DFT results

With r²SCAN, of the electrons alone, at long wavelengths, we obtain for sodium metaniobate (space group Pc) a birefringence of 0.080 and a refractive index of 2.204.
With HSE06, we obtain for AlS$_4$W (space group Cmmm) (+1.8% shear, axes [100] and [001]) (remark: without LO-TO splitting) a highest zone-center phonon of 449 cm-1.
With r²SCAN+rVV10, we obtain for a-Ge$_{40}$Se$_{39}$S$_{21}$ (remark: a learned potential made the glass) a harmonic heat capacity (500 K) of 0.365 J/(g K) and a harmonic heat capacity (600 K) of 0.368 J/(g K).
With r2SCAN, we obtain for CoPt3Ni2Al5Cd (space group P1) (far pair) (remark: not the ground state; doubtful: the cell, or its vacuum, may be too small for this result) an interaction energy of the pair (negative for attraction) of 0.050 eV.
With r²SCAN+rVV10, we obtain for LaNa$_3$Te$_6$Y$_2$ (space group C2/m) an elastic constant (C44) of 20.0 GPa, an elastic constant (C55) of 20.1 GPa, an elastic constant (C66) of 24.8 GPa, an elastic constant (C15) of -6.2 GPa, an elastic constant (C25) of 6.2 GPa and an elastic constant (C35) of 0.0 GPa.
With PBEsol, we obtain for GeSi$_2$Sn$_2$ (space group R$\bar{3}$m) an elastic constant C33 of 125.9 GPa, an elastic constant C44 of 29.08 GPa, a Poisson's ratio (Hill average) of 0.281, a Vickers hardness (empirical estimate) of 4.567 GPa, a longitudinal speed of sound in a polycrystal of 4.597 km/s and a transverse speed of sound in a polycrystal of 2.538 km/s.
With r2SCAN, we obtain for TaNb4 (space group I4/m) a volume of 18.0 Å³/atom.
With r²SCAN+rVV10, we obtain for antiperovskite OSnSr$_3$ a volume of 26.9 Å³/atom.